First-principles data

Calculations on NaSbS2 in Pm with DFT-PBEsol yield a softest optical mode frequency at q = 0 (negative if unstable) of 85.93 cm⁻¹.

Calculations on HfSn3S4Se2Te2 in Cm with rev-vdW-DF2 yield a theoretical band-gap energy of 0.00 eV.

Calculations on a Be-on-Cu antisite defect in Cu2BeSnSe4 in I-4 (growth environment most conducive to this defect, lattice site 2c (0, 0.5, 0.25)) with r2SCAN with HSE06 band edges yield an E_f(q = +1, EF = E_VBM) of -0.04 eV and an E_f(q = 0, EF = E_VBM) of 1.15 eV.

Calculations on a neutral interstitial O atom in IrAg2CuAl4 in P3m1 (periodic cell with 32 atoms) with TM yield a density of states N(E) averaged over approximately EF ± 0.4 eV of 0.277 states/eV per atom.

Calculations on Li2ZnSnSe2S2 in Pc with hybrid DFT (HSE06) yield a theoretical direct gap Eg^dir of 2.95 eV and a theoretical band gap with SOC of 2.87 eV.

With r2SCAN+rVV10, we obtain for Cs3Sr2UTe6 in C2/m an energy separation to the next valence band of the same spin of 0.00 eV.

With DFT (r2SCAN), we obtain for Ba2SnS3F2 in Pnma (temp. 600 K) a lattice thermal conductivity of 1.3 W m-1 K-1, an isotopically pure κph of 1.3 W m-1 K-1, a phonon thermal conductivity κph in grains of size 100 nm of 1.0 W m-1 K-1, a lattice contribution to the thermal diffusivity of 0.76 mm²/s, a ρc_v of 1.69 MJ/(m³ K) and a specific-heat-weighted anharmonic phonon linewidth in percent of frequency of 4.9.

Calculations on a (101)-oriented surface of Zn3W2O9 in P21/m with DFT (r2SCAN) yield a surface EA (semi-local DFT) of 3.18 eV and a surface ionisation energy I at the semilocal level of 7.16 eV.

Calculations on a vacancy on the Ge sublattice in LiGeSe2 in P-1 (site multiplicity 2, Wyckoff letter i, coordinates 0.07, 0.62, 0.95) with r2SCAN with HSE06 band edges (remark: further charges may be stable) yield a zero-phonon line (ZPL) for electron capture at q = -1 of 1.16 eV, a lattice reorganization energy λ (e⁻ capture, initial q = -1) of 1.23 eV, a mean energy of the phonons coupled to electron capture by a center of charge -1 of 17 meV, a Huang–Rhys factor (lower bound) for electron capture in the -1 charge state of 73.2 and a classical barrier for electron capture by multiphonon emission at a center of charge -1 of 0.00 eV.

Calculations on a Si-on-N antisite defect in BaSi7N10 in Pc (2a (0.22, 0.16, 0.34)) with r2SCAN with HSE06 band edges (remark: further charges may be stable) yield a (3+/2+) thermodynamic transition level above the valence band edge of 0.61 eV, a (3+/2+) thermodynamic transition level below the conduction band edge of 4.66 eV, a (2+/+) thermodynamic transition level above the valence band edge of 1.30 eV, a (2+/+) thermodynamic transition level below the conduction band edge of 3.97 eV, a (+/0) thermodynamic transition level above the valence band edge of 1.96 eV and a (+/0) thermodynamic transition level below the conduction band edge of 3.32 eV.

With r2SCAN+rVV10, we obtain for In(IO3)3 in R-3 (remark: without LO-TO splitting) a highest Γ-point phonon frequency of 841 cm⁻¹.

With r2SCAN+rVV10, we obtain for BaAgP in Cmcm a ΔE_hull of 94 meV atom⁻¹, a cohesion energy of 3.78 eV/atom and a crystal density of 5.63 g/cm³.

Calculations on a Cl-on-S substitution in strontium disulfide in I4/mcm (in the growth environment that most promotes this defect) with r2SCAN with HSE06 band edges (remark: further charges may be stable) yield an E_form (EF at midgap) of 1.18 eV.

Calculations on an interstitial F atom neighboring a P-on-Si substitution in α-quartz silica in P3221 with hybrid DFT (HSE06) (remark: P_Si–F_i(0) is lower with its parts further apart; F_i can rearrange into a lower defect) yield an Eb (Fermi level in the middle of the gap, > 0 is attractive) of 1.12 eV and an Eb (neutral defects, > 0 is attractive) of 5.47 eV.

With DFT (r2SCAN), we obtain for PZT 40/60 in Pmm2 a 6s orbital population per Pb atom (occupied states) of 1.8, an occupied Pb 6s band centre relative to the VBM of -5.67 eV, a 6p orbital population per Pb atom (occupied states) of 0.9, an occupied Pb 6p band centre relative to the VBM of -3.36 eV, a 4d orbital population per Zr atom (occupied states) of 1.8 and an occupied Zr 4d band centre relative to the VBM of -3.55 eV.

Calculations on CsW9N12 in P-62m with DFT (r2SCAN) yield an area-averaged γ of the equilibrium crystal shape (ECS) of 0.76 J m-2, a surface area fraction of the dominant form on the equilibrium crystal shape of 65 %, a flatness of the minimum-surface-energy crystal shape of 4.12, an elongation of the Wulff polyhedron of 1, a Wulff crystal sphericity of 0.68 and an E_f of a 5 nm nanoparticle of -0.303 eV/atom.

With DFT (r2SCAN), we obtain for Sr8MnGe in R3m a mean atomic volume of 48.7 Å³ per atom.

With DFT (r2SCAN), we obtain for EuNpP2 in R-3m a DOS at EF with SOC of 1.36 per eV per atom.

Calculations on Sr2BiGaTe5 in Cmc21 with r2SCAN+rVV10 yield an n-type DOS effective mass of 0.21 m0, an effective density of states in the conduction band at 300 K of 2.4e+18 per cm³, a spacing of the two lowest CBs of 0.66 eV, a hole mass of 0.56 m0, a hole DOS effective mass of 1.4 m0 and an effective density of states for holes at T = 300 K of 4.2e+19 per cm³.

Calculations on Zn3MnS4 in I-42m with r2SCAN+rVV10 yield a formation energy of -0.99 eV/atom.

With r2SCAN + SOC, we obtain for holes in PtP2S6 in C2 (remark: The undoped crystal's own electrons and holes change the coefficient by 10 μV/K or more up to 10¹⁸ per cm³ at 900 K, and the second set's often at heavier doping and lower temperature too. Those values hang on the gap, and on giving electrons and holes the same relaxation time. r2SCAN usually makes a gap too narrow. HSE06 gives these bands a gap of 1.85 eV) a thermopower at 900 K for a doping level of 1e+18 cm⁻³ of 587 uV/K, a thermopower at 900 K for a doping level of 1e+19 cm⁻³ of 582 uV/K, a thermopower at 900 K for a doping level of 1e+20 cm⁻³ of 388 uV/K and a thermopower at 900 K for a doping level of 1e+21 cm⁻³ of 205 uV/K.

Calculations on La2Pt3InSi4 in P-4m2 with DFT (r2SCAN) yield a Vzz(La) of 4.83 ×10²¹ V/m², a quadrupole asymmetry parameter for lanthanum of 0.74, a magnitude of the La quadrupole coupling constant of 24.1 MHz, a maximum lanthanum nuclear quadrupole resonance (NQR) frequency of 4.85 MHz, a Vzz(In) of -11.0 ×10²¹ V/m² and a quadrupole asymmetry parameter for indium of 0.00.

With hybrid DFT (HSE06), we obtain for Ga2SeS in P63mc a theoretical band-gap energy of 2.34 eV.

With r2SCAN shifted to the HSE06 gap, we obtain for CsPmMo2O8 in P-3m1 (remark: 4f levels left out) a lowest photon energy with direct absorption coefficient α_dir ≥ 1 μm⁻¹ of 5.63 eV, a theoretical onset energy in excess of the band gap Eg of 0.07 eV, a lowest photon energy with direct absorption coefficient α_dir ≥ 10 μm⁻¹ of 5.77 eV, an α_dir(589 nm) of 0.00 per μm and a theoretical maximum power conversion efficiency of a 0.5 μm thick solar cell from direct absorption of 0.0 %.